First-principles data

Compound	Space group	Case	Method	Remark	Result
BaV₅O₈	P4/m, tetragonal	-	GGA-PBEsol	-	softest optical mode frequency at q = 0 (negative if unstable) 128.4 1/cm
W₃VC₄	Pmm2, orthorhombic	-	PET-OMat-S (machine-learned potential)	-	softest optical mode frequency at q = 0 (negative if unstable) 165.4 1/cm
AuAg₂In	I4/mmm, tetragonal	-	GGA-PBEsol	-	softest optical mode frequency at q = 0 (negative if unstable) 73.70 1/cm; ρ_ph(300 K) in the ab plane 5.412 uOhm cm; phonon resistivity ρ_ph parallel to c at room temperature 7.455 uOhm cm; electron-phonon mass enhancement parameter λ 0.340; mean free path of electrons at room temperature 16.92 nm
ordered In₀.₁₂₅Ga₀.₈₇₅Se₀.₇₅S₀.₂₅	P3m1, trigonal	-	r2SCAN+D3(BJ)	-	softest optical mode frequency at q = 0 (negative if unstable) 12.49 1/cm
CoAg₃C₆P₆	P3̄1m, trigonal	-	LDA	doubtful: it relaxed to a cell whose proportions differ from the given one's by over 8%	softest optical mode frequency at q = 0 (negative if unstable) -59.74 1/cm; mean electronic dielectric constant ε_∞ 10.22; direction-averaged n(0) 3.197
Ba₃Mg₂As₄	C2/m, monoclinic	at 4.5 GPa	r²SCAN	-	softest optical mode frequency at q = 0 (negative if unstable) 64.98 1/cm
BaZrV₂O₈	P3̄m1, trigonal	-	HSE	-	softest optical mode frequency at q = 0 (negative if unstable) 12.19 1/cm
ordered Sn₀.₂₅Ge₀.₇₅Se₀.₇₅Te₀.₂₅	Pm, monoclinic	(001) biaxial strain, ε = -1.6%	rVV10	-	softest optical mode frequency at q = 0 (negative if unstable) 26.20 1/cm
Mo₂NiSi₂	P4/mbm, tetragonal	-	HSE	-	softest optical mode frequency at q = 0 (negative if unstable) 142.7 1/cm
Ca₄TeSI₂	P2/m, monoclinic	-	HSE	-	softest optical mode frequency at q = 0 (negative if unstable) 52.45 1/cm
CoPdNi₄	P3m1, trigonal	-	PET-OMat-S (machine-learned potential)	-	softest optical mode frequency at q = 0 (negative if unstable) 64.07 1/cm
RbNaZnSe₂	I4̄m2, tetragonal	-	PET-OMat-S (machine-learned potential)	-	softest optical mode frequency at q = 0 (negative if unstable) 42.76 1/cm